DFT results

Within r2SCAN, Mg2BaSi2O7 in C2/c (at 600 K) is found to have an intragranular κ_lat along the a axis (grain size 100 nm) of 1.0 W/(m K), a lattice thermal conductivity κL of an individual 100 nm crystallite along the b axis of 1.6 W/(m K) and a κL along c in a single 100 nm grain of 1.3 W/(m K).

A vanadium substitutional on Te in Te2SO7 in Pmn2_1 was studied in r2SCAN+rVV10 with HSE06 band edges (remark: further charges may be stable), where its number of unpaired electrons in the +1 charge state equals 0.00, its number of unpaired electrons in the 0 charge state equals 1 and its number of unpaired electrons in the -1 charge state equals 2.

PdMg3Y3Si2 in P-62m was studied in r2SCAN, where its interband ε2 at 0.5 eV equals 23, its interband ε2 at 0.75 eV equals 30, its interband ε2 at 1 eV equals 30, its interband ε2 at 1.25 eV equals 19, its interband ε2 at 1.5 eV equals 19 and its interband ε2 at 2 eV equals 20.

Within HSE06, UNa3S4 in Cmmm is found to have a computed energy gap of 2.30 eV.